Q: What does r2SCAN+rVV10 give for cubic strontium fluoride (111) on a t-HfO₂ (001) substrate, coincidence cell 3?
A: The W_sep is 1.26 J m⁻², the minimum interfacial distance is 2.20 Å and the interfacial dipole shift is -2.07 eV.

Task: estimate the r2SCAN+rVV10 with HSE06 band edges result for F_O in orthorhombic Pd(IO₃)₂ (palladium(II) iodate) [Pbca, #61] (Wyck. 8c, x/a = 0.24, y/b = 0.72, z/c = 0.29).
Answer: (+/0) CTL above the VBM 1.28 eV, (+/0) CTL below the CBM 1.57 eV, (0/-) CTL above the VBM 1.60 eV and (0/-) CTL below the CBM 1.25 eV

Task: estimate the r2SCAN+rVV10 shifted to the HSE06 gap result for C10H12O3 [P-1].
Answer: photon energy hν at the 1 per micron onset of direct absorption 4.68 eV, calculated absorption edge offset above E_g 0.10 eV, photon energy hν at the 10 per micron onset of direct absorption 4.88 eV, direct optical absorption coefficient α at λ = 589 nm 0.00 per μm and ideal solar cell efficiency η (thickness L = 0.5 μm, direct absorption) 0.0 %

Task: estimate the r2SCAN+rVV10 result for triclinic C₄₀H₂₄S₂ [P1̄, #2].
Answer: heat of formation 0.07 eV per atom

Task: estimate the r2SCAN meta-GGA result for tetragonal LaCuGeF [P4/nmm, #129].
Answer: ε_2^inter(3 eV) 10 and ε_2^inter(5 eV) 6.2

Q: What does r2SCAN meta-GGA give for tetragonal Zr-Ru-Ga compound Zr₃Ru₄Ga [P4/mmm, #123]?
A: The mean imaginary part of the interband dielectric function from 800 to 2500 nm is 20.

Task: estimate the r2SCAN meta-GGA result for tetragonal calcium cobalt iridium boride CaCoIrB₂ [I4̄m2, #119].
Answer: atomic volume 13.8 Å³/atom

Task: estimate the HSE06 hybrid DFT result for monoclinic SrLaAlO₄ (LSAO) [P2₁/c, #14].
Answer: calculated E_g^dir 6.11 eV, calculated density 5.31 g cm⁻³ and energy relative to competing phases 23 meV per atom
Measurements on SrLaAlO4 (tetragonal, I4/mmm) find a density of 5.93 g/cm³.

Task: estimate the r2SCAN+rVV10 result for monoclinic cobalt ruthenium nickel silicide Co₃RuNi₄Si₄ [Cc, #9] (remark: doubtful: it includes the strain energy of another functional's geometry).
Answer: relative energy E_rel (reference: Pm ordering) 34.67 meV per atom

Task: estimate the HSE06 hybrid DFT result for RbGa3Br8 [C2/m].
Answer: calculated band gap 4.06 eV

Q: What does r2SCAN meta-GGA give for rhombohedral Cu-In compound Cu₆In [R3̄, #148]?
A: The width of the hyperbolic region is 0.00 eV and the mean imaginary part of the interband dielectric function from 800 to 2500 nm is 23.

Q: What does r2SCAN meta-GGA give for orthorhombic potassium zinc oxide K₂Zn₆O₇ [Pnnm, #58] (NM calculation)?
A: The calculated band gap is 1.37 eV.

Q: What does r2SCAN meta-GGA give for monoclinic barium yttrium oxide Ba₂Y₂O₅ (100) [C2/m, #12] (top layer O, then Ba, from the bulk band edges)?
A: The E_vac − E_CBM is 0.18 eV.

Task: estimate the r2SCAN meta-GGA result for Lu5In3 [P63/mcm].
Answer: cell length a 8.846 Å and c 6.387 Å

Task: estimate the r2SCAN+rVV10 result for CuSe [Cmcm].
Answer: average Bader charge of Cu 0.44 e and average Bader charge of Se -0.44 e

Q: What does r2SCAN meta-GGA give for monoclinic Zr-Ir compound Zr₅Ir [C2/m, #12]?
A: The PDOS(E_F) of zirconium 4d orbitals per eV per atom of Zr is 1.07 and the PDOS(E_F) of iridium 5d orbitals per eV per atom of Ir is 0.37.

Task: estimate the DFT-LDA result for alpha-O [C2/m] (at 3 GPa) (remark: without LO-TO splitting).
Answer: highest phonon wavenumber at q = 0 (without LO–TO splitting) 1606 cm^-1

Q: What does r2SCAN with HSE06 band edges give for Oᵢ in monoclinic Bi₂Ti₂O₇ (bismuth pyrotitanate) [C2/m, #12] (remark: further charges may be stable)?
A: The no-phonon line energy for electron trapping by the defect in charge state -1 is 3.05 eV, the Franck-Condon shift d_FC for capture of an electron by a center of charge -1 is 1.23 eV, the average vibrational quantum for electron capture by a centre of charge -1 is 59 meV, the lower bound on the electron–phonon coupling strength (Huang–Rhys S) for electron capture at defect charge -1 is 20.8, the classical barrier for electron capture by multiphonon emission at a center of charge -1 is 0.67 eV and the PL peak position for radiative electron capture by the -1 charge state is 1.81 eV.

Task: estimate the r2SCAN meta-GGA result for orthorhombic Ca-Cu-Sn compound CaCuSn [Imm2, #44].
Answer: bulk elastic modulus 61 GPa

Q: What does r2SCAN meta-GGA give for tetragonal Pd-Zn-In compound Pd₃ZnIn₂ [P4/mmm, #123]?
A: The width of the hyperbolic region is 0.00 eV and the mean imaginary part of the interband dielectric function from 800 to 2500 nm is 15.

Task: estimate the r2SCAN meta-GGA result for tetragonal Mg-Pd-Ag compound Mg₂Pd₃Ag [P4/mmm, #123].
Answer: NN Mg–Pd separation 2.67 Å and NN Pd–Ag separation 2.81 Å

Q: What does r2SCAN+rVV10 give for trigonal lithium uranium bromide Li₂UBr₆ [P3̄1c, #163]?
A: The NN Li–Br separation is 2.74 Å and the NN U–Br separation is 2.78 Å.

Q: What does r2SCAN meta-GGA give for orthorhombic NiBi (nickel bismuthide) [Cmcm, #63]?
A: The total DOS at the Fermi energy calculated with SOC is 0.66 per eV per atom.

Task: estimate the r2SCAN meta-GGA result for rhombohedral Zr-Ni compound Zr₃Ni₄ [R3̄, #148].
Answer: unscreened plasma frequency 2.57 eV, root mean square (RMS) electron velocity on the Fermi surface 2.64 ×10⁵ m/s, resistivity–mean free path product (ρλ) 20.7 ×10⁻¹⁶ Ω m², lowest plasma frequency ω_p 2.29 eV, largest principal value of ω_p 3.06 eV and resistivity × MFP along the best axis 14.9 ×10⁻¹⁶ Ω m²